Simulation summary

compound  symmetry  functional  n(0)  high-frequency dielectric constant ε$_∞$  index of refraction n for 589 nm light  long-wavelength Δn  birefringence value (Δn) at λ = 589 nm  ν$_d$
CH3O4PZn  R-3  r2SCAN+rVV10 shifted to the HSE06 gap  1.66  2.75  1.67  0.019  0.020  71